Simulation summary

Q: What does r²SCAN+rVV10 give for MnGeON in P4/nmm?
A: The field gradient Vzz (Mn) is 8.87 ×10²¹ V/m², the field gradient's asymmetry (Mn) is 0.00, the quadrupole coupling size (Mn) is 70.7 MHz, the highest NQR line (Mn) is 21.2 MHz, the field gradient Vzz (Ge) is -10.2 ×10²¹ V/m² and the field gradient's asymmetry (Ge) is 0.00.

Q: What does PBEsol+D3(BJ) give for C2H2N6O4 in P21/c (at 2 GPa) (remark: doubtful)?
A: The mean electron effective mass is 6.37 electron masses.

Task: estimate the r²SCAN result for Sr6ZnNb2O12 in C2/m.
Answer: formation energy -3.00 eV per atom

Q: What does r²SCAN give for LaGd2Mg3Ir2Pt in Amm2?
A: The nearest neighbours (Mg–Pt) is 2.67 Å, the nearest neighbours (Mg–Ir) is 2.80 Å, the nearest neighbours (Gd–Ir) is 2.99 Å and the nearest neighbours (La–Ir) is 3.02 Å.

Task: estimate the rVV10 result for a sheet of CaTlBr3 in P21/m (1 layer) (remark: doubtful).
Answer: mean electron effective mass 1.04 electron masses

Task: estimate the HSE06 + spin-orbit coupling result for holes in ThOS in P4/nmm.
Answer: Seebeck coefficient at 900 K (doping 1e+18 per cm³) 646 μV/K, Seebeck coefficient at 900 K (doping 1e+19 per cm³) 448 μV/K, Seebeck coefficient at 900 K (doping 1e+20 per cm³) 255 μV/K and Seebeck coefficient at 900 K (doping 1e+21 per cm³) 101 μV/K

Q: What does anisotropic Eliashberg theory in r²SCAN give for HoRhGe in Pnma?
A: The superconducting temperature by anisotropic Eliashberg theory in r2SCAN, with any correction for spin-orbit coupling is 0.2 K.

Q: What does PET-OMat-S (machine-learned potential) give for Sc4Ta4Sn3Ge in I4mm?
A: The lowest optical phonon at the zone centre (negative if imaginary) is 53.93 cm⁻¹.

Q: What does r²SCAN+rVV10 give for (SCl3)(AsF6) in P212121?
A: The computed least direct gap is 4.14 eV.

Q: What does r²SCAN + spin-orbit coupling give for holes in NaOH·H2O in Pbca (remark: The holes are so heavy that they may hop rather than move in bands, which the calculation assumes)?
A: The highest power factor over relaxation time (300 K) is 11 ×10¹⁰ W/(m K² s), the highest power factor over relaxation time (600 K) is 15 ×10¹⁰ W/(m K² s) and the highest power factor over relaxation time (900 K) is 14 ×10¹⁰ W/(m K² s).

Task: estimate the r²SCAN result for AuGaSi in C2/m.
Answer: absorption of a small sphere in water (400 to 700 nm) 13 μm²/μm³ and absorption of a small sphere in water (700 to 1350 nm) 4.3 μm²/μm³

Q: What does r²SCAN + spin-orbit coupling give for electrons in orpiment (As2S3)?
A: The Seebeck coefficient at 300 K (doping 1e+18 per cm³) is -644 μV/K, the Seebeck coefficient at 300 K (doping 1e+19 per cm³) is -446 μV/K, the Seebeck coefficient at 300 K (doping 1e+20 per cm³) is -251 μV/K and the Seebeck coefficient at 300 K (doping 1e+21 per cm³) is -79 μV/K.

Q: What does r²SCAN+rVV10 give for La4GeBi2Se in P2/m?
A: The colour CIELAB (L*) is 65, the colour CIELAB (a*) is -2, the colour CIELAB (b*) is -3 and the colour CIELAB (C*) is 3.

Task: estimate the HSE result for a random alloy of Lu0.25Bi0.75VO4 in I41/a.
Answer: computed band gap 3.44 eV

Task: estimate the HSEsol result for BaZnOTe in P63mc.
Answer: volume 25.1 Å³ per atom

Task: estimate the r²SCAN result for NdPdTl in P-62m.
Answer: wavelength (dip in reflectance) 520 nm and reflectance (dip in reflectance) 47 %